Computed values

| Formula | Space group | Method | Result |
|---|---|---|---|
| trigonal SnSb2Te3 | P3m1 | r2SCAN | unit cell volume (18 atoms) 596.0 Å³ |
| LaAcAl2O6 | I4/mmm | r2SCAN | volume of the unit cell (40 atoms) 448.0 Å³ |